| compound | space group | system | method | remark | static permittivity | experimental value |
|---|---|---|---|---|---|---|
| BrClH2Sr2 | P4mm | - | DFT-PBEsol | - | 9.4 | - |
| HfZrO4 (hafnium zirconate) | P-4m2 | +6.75% shear strain between [001] and [110] | DFT-PBEsol | doubtful | 39.2 | Hf0.5Zr0.5O2 (alloy): static permittivity = 61 (10 nm film, 1 kHz, zero bias, oxygen-deficient (0.1 s ozone dose), mixed orthorhombic/tetragonal, small-signal capacitance) |
| Al2B2BaO7 | R32 | - | DFT-PBE | - | 6.0 | - |
| AgLuTe2 | P3m1 | - | DFT (r2SCAN) | - | 15.4 | - |
| Al3GaN4 | P3m1 | +1.6% uniaxial strain along [0001], other dimensions held | DFT-PBEsol | - | 9.2 | - |
| α-quartz silicon(IV) oxide | P3221 | +3% biaxial strain in the (0001) plane, other dimensions held | r2SCAN+D3(BJ)-ATM | - | 4.4 | unstrained SiO2 (quartz, P3121): static permittivity = 4.34 (single crystal, 290 to 295 K, at 30 MHz) |
| SnSi5C6 | Cm | - | DFT-PBEsol | - | 11.2 | - |
| BSb | F-43m | - | AM05 | - | 11.9 | - |
| Li2O13Si6 | Ccc2 | - | r2SCAN+rVV10 | - | 4.5 | - |
| rocksalt rubidium chloride | - | -3% biaxial strain in the (001) plane | DFT-PBEsol | - | 5.1 | unstrained RbCl (NaCl type, Fm-3m): static permittivity = 5 |
| BaO6PbTi2 | P4mm | - | DFT-PBE | - | 41.2 | - |
| ClLi4P | R-3m | - | DFT-PBEsol | doubtful | 31.7 | - |
| AsCu2PS2 | C2221 | - | DFT (r2SCAN) | - | 15.2 | - |
| BF6Lu | Pbca | - | DFT (r2SCAN) | - | 5.4 | - |
| half-Heusler PtSnTi | - | - | DFT-PBEsol | - | 25.3 | - |
| CsHgScSe3 | Cmcm | - | DFT (r2SCAN) | - | 34.8 | - |